Simulation summary

Q: What does r2SCAN+SOC give for HfTi2Ni4As4 (space group Pm) (remark: The undoped crystal's own electrons and holes change the coefficient by 10 μV/K or more up to 10²⁰ per cm³ at 300 K, up to 10²¹ at 600 K and up to 10²¹ at 900 K, and the second set's often at heavier doping and lower temperature too. Those values, of which some even have their sign reversed, hang on the overlap, and on giving electrons and holes the same relaxation time. r2SCAN can close a real gap. HSE06 gives these bands no gap)?
A: The undoped conductivity over relaxation time (best conducting, 300 K) is 29 ×10¹⁸ per Ω m s, the undoped conductivity over relaxation time (best conducting, 600 K) is 37 ×10¹⁸ per Ω m s, the undoped conductivity over relaxation time (best conducting, 900 K) is 44 ×10¹⁸ per Ω m s, the undoped conductivity over relaxation time (second, 300 K) is 16 ×10¹⁸ per Ω m s, the undoped conductivity over relaxation time (second, 600 K) is 18 ×10¹⁸ per Ω m s and the undoped conductivity over relaxation time (second, 900 K) is 19 ×10¹⁸ per Ω m s.

Task: estimate the r2SCAN+SOC result for ordered Hg0.5Cd0.25Zn0.25S (space group I-42m) (remark: The undoped crystal's own electrons and holes change the coefficient by 10 μV/K or more up to 10¹⁸ per cm³ at 900 K, and the second set's often at heavier doping and lower temperature too. Those values hang on the gap, and on giving electrons and holes the same relaxation time. r2SCAN usually makes a gap too narrow. HSE06 gives these bands a gap of 1.38 eV).
Answer: undoped conductivity over relaxation time (a, 600 K) 0.0034 ×10¹⁸ per Ω m s, undoped conductivity over relaxation time (a, 900 K) 0.072 ×10¹⁸ per Ω m s, undoped conductivity over relaxation time (c, 600 K) 0.0032 ×10¹⁸ per Ω m s and undoped conductivity over relaxation time (c, 900 K) 0.067 ×10¹⁸ per Ω m s

Q: What does r2SCAN+SOC give for CaPb3 (space group Pm-3m) (remark: The undoped crystal's own electrons and holes change the coefficient by 10 μV/K or more up to 10²⁰ per cm³ at 300 K, up to 10²¹ at 600 K and up to 10²¹ at 900 K, and the second set's often at heavier doping and lower temperature too. Those values, of which some even have their sign reversed, hang on the overlap, and on giving electrons and holes the same relaxation time. r2SCAN can close a real gap. HSE06 gives these bands no gap)?
A: The undoped conductivity over relaxation time (300 K) is 260 ×10¹⁸ per Ω m s, the undoped conductivity over relaxation time (600 K) is 280 ×10¹⁸ per Ω m s and the undoped conductivity over relaxation time (900 K) is 310 ×10¹⁸ per Ω m s.

Q: What does HSE06+SOC give for Mg6Sn2Si (space group Immm)?
A: The undoped conductivity over relaxation time (a, 300 K) is 0.017 ×10¹⁸ per Ω m s, the undoped conductivity over relaxation time (a, 600 K) is 0.75 ×10¹⁸ per Ω m s, the undoped conductivity over relaxation time (a, 900 K) is 3.7 ×10¹⁸ per Ω m s, the undoped conductivity over relaxation time (b, 300 K) is 0.0089 ×10¹⁸ per Ω m s, the undoped conductivity over relaxation time (b, 600 K) is 0.51 ×10¹⁸ per Ω m s and the undoped conductivity over relaxation time (b, 900 K) is 2.7 ×10¹⁸ per Ω m s.

Q: What does HSE06+SOC give for As8Te9 (space group R-3m)?
A: The undoped conductivity over relaxation time (a, 300 K) is 4.7 ×10¹⁸ per Ω m s, the undoped conductivity over relaxation time (a, 600 K) is 7.0 ×10¹⁸ per Ω m s and the undoped conductivity over relaxation time (a, 900 K) is 10 ×10¹⁸ per Ω m s.

Q: What does HSE06+SOC give for In2GeTe4 (space group I-4)?
A: The undoped conductivity over relaxation time (a, 600 K) is 0.0011 ×10¹⁸ per Ω m s, the undoped conductivity over relaxation time (a, 900 K) is 0.051 ×10¹⁸ per Ω m s, the undoped conductivity over relaxation time (c, 600 K) is 0.00059 ×10¹⁸ per Ω m s and the undoped conductivity over relaxation time (c, 900 K) is 0.025 ×10¹⁸ per Ω m s.

Q: What does r2SCAN+SOC give for Hg2CdS3 (space group Cmc21) (remark: The undoped crystal's own electrons and holes change the coefficient by 10 μV/K or more up to 10¹⁸ per cm³ at 600 K and up to 10¹⁹ at 900 K, and the second set's often at heavier doping and lower temperature too. Those values, of which some even have their sign reversed, hang on the gap, and on giving electrons and holes the same relaxation time. r2SCAN usually makes a gap too narrow. HSE06 gives these bands a gap of 1.02 eV)?
A: The undoped conductivity over relaxation time (a, 300 K) is 0.00039 ×10¹⁸ per Ω m s, the undoped conductivity over relaxation time (a, 600 K) is 0.068 ×10¹⁸ per Ω m s, the undoped conductivity over relaxation time (a, 900 K) is 0.45 ×10¹⁸ per Ω m s, the undoped conductivity over relaxation time (b, 300 K) is 0.00040 ×10¹⁸ per Ω m s, the undoped conductivity over relaxation time (b, 600 K) is 0.069 ×10¹⁸ per Ω m s and the undoped conductivity over relaxation time (b, 900 K) is 0.46 ×10¹⁸ per Ω m s.

Q: What does r2SCAN+SOC give for PbS (space group Pnma) (remark: The undoped crystal's own electrons and holes change the coefficient by 10 μV/K or more up to 10¹⁸ per cm³ at 900 K, and the second set's often at heavier doping and lower temperature too. Those values hang on the gap, and on giving electrons and holes the same relaxation time. r2SCAN usually makes a gap too narrow. HSE06 gives these bands a gap of 1.31 eV)?
A: The undoped conductivity over relaxation time (a, 600 K) is 0.00016 ×10¹⁸ per Ω m s, the undoped conductivity over relaxation time (a, 900 K) is 0.014 ×10¹⁸ per Ω m s, the undoped conductivity over relaxation time (b, 600 K) is 0.00029 ×10¹⁸ per Ω m s, the undoped conductivity over relaxation time (b, 900 K) is 0.018 ×10¹⁸ per Ω m s, the undoped conductivity over relaxation time (c, 600 K) is 0.00024 ×10¹⁸ per Ω m s and the undoped conductivity over relaxation time (c, 900 K) is 0.014 ×10¹⁸ per Ω m s.

Task: estimate the HSE06+SOC result for LiBeAs (space group P4/nmm).
Answer: undoped conductivity over relaxation time (a, 900 K) 0.0011 ×10¹⁸ per Ω m s and undoped conductivity over relaxation time (c, 900 K) 0.00023 ×10¹⁸ per Ω m s

Task: estimate the HSE06+SOC result for SrYCuSe2S (space group Cmcm).
Answer: undoped conductivity over relaxation time (900 K) 3.4e-05 ×10¹⁸ per Ω m s